First-principles data

Crystal	Space group	Case	Theory	Result
Ga2SeS	Imm2, orthorhombic	2D form, 1 layer thick	rev-vdW-DF2	conduction band minimum below the vacuum level 4.06 eV
Sr3ScRu2O9	P-3m1, trigonal	-	DFT-r2SCAN	average atomic basin volume of strontium from Bader analysis 16.1 Å³; average atomic basin volume of scandium from Bader analysis 7.8 Å³; average atomic basin volume of ruthenium from Bader analysis 9.8 Å³; average atomic basin volume of oxygen from Bader analysis 12.5 Å³
Fe3NiN	Pm-3m, cubic	-	DFT-r2SCAN	plasma energy ħω_p 3.66 eV; root-mean-square Fermi velocity 2.76 ×10⁵ m/s; ρ0λ product 11.1 ×10⁻¹⁶ Ω m²; degree of transport spin polarisation -8 %
FePt2Ni4	C2/m, monoclinic	-	PET-OMat-S (machine-learned potential)	volume per atom 12.3 Å^3/atom